{"compound": "Fe2Co4AlSi", "space_group": "R-3m, No. 166", "method": "r2SCAN", "iron 3d density of states at the Fermi energy per eV per iron atom": 0.066, "cobalt 3d density of states at the Fermi energy per eV per cobalt atom": 0.12, "aluminum 3p density of states at the Fermi energy per eV per aluminum atom": 0.16, "silicon 3p density of states at the Fermi energy per eV per silicon atom": 0.20}
{"compound": "Na2HgSiS4", "space_group": "I-42m, No. 121", "system": "-3% axial strain in the [110] direction", "method": "HISS", "calculated Eg^dir [eV]": 3.420, "strain energy [meV/atom]": 4.951, "uniaxial tensile stress (negative in compression) [GPa]": -2.228}
{"compound": "TaNb2Au", "space_group": "P4mm, No. 99", "method": "r2SCAN", "ΔEf [eV/atom]": -0.07}
{"compound": "L12-ordered CrPt3", "method": "revTPSS", "Cr spin moment [Bohr magnetons]": 2.69, "Pt spin moment [Bohr magnetons]": 0.03, "experiment": "ordered moment 2.22 μB (for Cr, 300 K, ordered alloy), ordered moment 0.27 μB (Cu3Au type, for Pt, ordered state)"}
{"compound": "Y6Te3Se2", "space_group": "R-3m, No. 166", "method": "r²SCAN+rVV10", "remark": "metallic, and in good metals electrons carry most of the heat", "bulk/shear modulus ratio": 2.00, "speed of sound (longitudinal) [km/s]": 4.41, "shear wave velocity [km/s]": 2.42, "Debye sound velocity vD [km/s]": 2.69, "Debye temp. [K]": 265, "minimum lattice thermal conductivity κ_min [W/(m K)]": 0.56}
{"compound": "Sr3Sc2Cu2O5Se2", "space_group": "I4/mmm, No. 139", "method": "PBEsol", "directional harmonic mean hole mass ⟨1/mh*⟩⁻¹ [m_e]": 0.782}
{"compound": "Ta4SnB3", "space_group": "P63/mmc", "method": "r2SCAN", "tantalum 5d density of states at the Fermi energy per eV per tantalum atom": 0.34, "tin 5s density of states at the Fermi energy per eV per tin atom": 0.007, "tin 5p density of states at the Fermi energy per eV per tin atom": 0.10, "boron 2p density of states at the Fermi energy per eV per boron atom": 0.063}
{"compound": "CuBeO2", "space_group": "P41212", "method": "r²SCAN+U", "compression modulus [GPa]": 165}
{"compound": "KB3S5", "space_group": "P1, No. 1", "system": "-1.2% axial strain in the [010] direction", "method": "r2SCAN", "frequency of the lowest Γ-point optical mode (negative values denote imaginary frequencies) [cm-1]": 76.23}
{"compound": "amorphous B0.9Dy0.1O1.5 on 4H-SiC", "method": "dielectric-dependent PBE0", "remark": "a learned potential made the glass; 4f levels left out", "calculated Eg of the dielectric [eV]": 9.253}
{"compound": "Ac4IrBr5", "space_group": "Immm", "method": "r²SCAN+rVV10", "R at λ = 450 nm [%]": 19, "R at λ = 550 nm [%]": 17, "R at λ = 633 nm [%]": 21, "R at λ = 650 nm [%]": 20}
{"compound": "Hf4Nb2Al3C3", "space_group": "C2/c, No. 15", "system": "neutral C(Al) center (site 1 of 2), simulation box of 24 atoms", "method": "OFR2", "mean density of states in a window of roughly ±0.4 eV centred on EF [states/eV per atom]": 0.366}
{"compound": "Ba3NBr3", "space_group": "C2/m", "method": "r²SCAN+rVV10 shifted to the HSE06 gap", "index of refraction at 589 nm for light polarized 30° from the c-axis": 1.93, "index of refraction at 589 nm along a principal axis tilted 42° from a": 2.02, "real part of the refractive index for E ∥ b at 589 nm": 2.08}
{"compound": "CaY2Te3", "space_group": "P-3m1", "system": "(11-20) surface, 10.9 Å film", "method": "PBEsol", "work function Φ [eV]": 2.96}
{"compound": "Sr3Pd2Ag7", "space_group": "R-3m, No. 166", "method": "r2SCAN", "400–700 nm absorption cross section per volume of a sphere in water in the small-particle limit [μm²/μm³]": 35, "700–1350 nm absorption cross section per volume of a sphere in water in the small-particle limit [μm²/μm³]": 4.7}
{"compound": "ordered Mg0.2Cd0.8S0.4Se0.6", "space_group": "Cm, No. 8", "system": "P(S) center (next to 4 Cd), 1/6 substitution", "method": "HSE06", "substitutional energy [eV]": 2.81}
{"compound": "YMn2Ga4(101) surface", "space_group": "I4/mmm, No. 139", "system": "film 12.1 angstroms in thickness", "method": "r²SCAN+rVV10", "net magnetic moment μ [μB/atom]": 1.01}
{"compound": "HfCoGa", "space_group": "P-62m, No. 189", "method": "r2SCAN", "calculated electronic band gap Eg with SOC included [eV]": 0.00}
{"compound": "single-layer InSe supported on Mo (110)", "method": "r²SCAN+rVV10", "remark": "the sheet didn't stay whole", "unrelaxed work of separation W_sep [J m-2]": 4.393, "interlayer distance [angstrom]": 1.96, "WF of the contact [eV]": 4.703, "change in E_vac after adding the 2D layer [eV]": 0.583}
{"compound": "Ga2Te2S", "space_group": "Cc, No. 9", "system": "Ge(Ga) center", "method": "the study of a defect in HSE06 (with r²SCAN+rVV10's lattice and size correction)", "EC − ED for Ge (HSE06) [eV]": 1.05, "defect acceptor charge transition level (CTL) relative to EV from the HSE06 hybrid functional [eV]": 1.35, "HSE06 energy separation between the deepest defect level and the nearest band edge [eV]": 1.05}
{"compound": "Ba2Pt2In", "space_group": "C2/c, No. 15", "method": "r2SCAN", "400–700 nm absorption cross section per volume of a sphere in water in the small-particle limit [μm²/μm³]": 23, "700–1350 nm absorption cross section per volume of a sphere in water in the small-particle limit [μm²/μm³]": 5.7}
{"compound": "ordered Ga0.5Al0.5As0.5Sb0.5", "space_group": "P3m1, No. 156", "method": "PET-OMAD-S (machine-learned potential)", "ΔEf [eV/atom]": -0.23}
{"compound": "LaAg3In2", "space_group": "Cmmm", "method": "r2SCAN", "density of states at the Fermi level [per eV per atom]": 0.40}
{"compound": "YMg3Pt", "space_group": "P21/m, No. 11", "method": "r2SCAN", "elastic stiffness C44 [GPa]": 10.8, "elastic stiffness C55 [GPa]": 17.5, "elastic stiffness C66 [GPa]": 30.1, "elastic stiffness C15 [GPa]": 7.8, "elastic stiffness C25 [GPa]": -3.4, "elastic stiffness C35 [GPa]": -6.3}
{"compound": "HfRhBi", "space_group": "F-43m, No. 216", "method": "HSE06 with spin–orbit coupling", "thermopower of the undoped material at 600 K assuming DOS-proportional scattering [μV K⁻¹]": -534, "thermopower of the undoped material at 900 K assuming DOS-proportional scattering [μV K⁻¹]": -332}
{"compound": "La3Ir7Cu2", "space_group": "R-3m, No. 166", "method": "r2SCAN", "first-neighbor distance r(Ir–Cu) [angstrom]": 2.57, "dNN(Ir–Ir) [angstrom]": 2.67, "first-neighbor distance r(La–Ir) [angstrom]": 3.10, "first-neighbor distance r(La–Cu) [angstrom]": 3.11}
{"compound": "YCuTe2", "space_group": "P3m1, No. 156", "system": "V(Te) center, 1b site at fractional coordinates 1/3, 2/3, 0.75, optimal growth conditions for forming this defect", "method": "r²SCAN+rVV10 with HSE06 band edges", "remark": "further charges may be stable", "charge-state +2 formation energy (EF at the VB maximum) [eV]": 2.53, "charge-state +1 formation energy (EF at the VB maximum) [eV]": 2.93, "charge-state 0 formation energy (EF at the VB maximum) [eV]": 2.96}
{"compound": "CuAlTe2 (103) on a Si (100) substrate, fit 2", "method": "r²SCAN+rVV10 with HSE06 band edges", "valence band step from Si to CuAlTe2 [eV]": -0.0510, "conduction band step from Si to CuAlTe2 [eV]": 0.944}
{"compound": "Cs3KOBr2", "space_group": "Immm", "method": "r²SCAN+rVV10", "first-neighbor distance r(K–O) [angstrom]": 2.61, "first-neighbor distance r(Cs–O) [angstrom]": 2.80, "first-neighbor distance r(Cs–Br) [angstrom]": 3.63}
{"compound": "NaHS", "space_group": "P21/m, No. 11", "system": "in the unit cell of NaHSe", "method": "CAM-B3LYP", "calculated bandgap energy [eV]": 6.80}
{"compound": "Ta3Pd", "space_group": "Pm-3n", "system": "neutral Ta vacancy, 32-atom cell", "method": "r2SCAN", "mean density of states in a window of roughly ±0.4 eV centred on EF [states/eV per atom]": 0.800}
{"compound": "Ba2BrCl3", "space_group": "P-4m2", "method": "r²SCAN+rVV10", "ΔEf [eV/atom]": -2.88}